Calculated properties

Mn3Ga in P63/mmc
functional: DFT (LDA)
remark: not the ground state
cell volume V (Z = 2): 87.99 Å³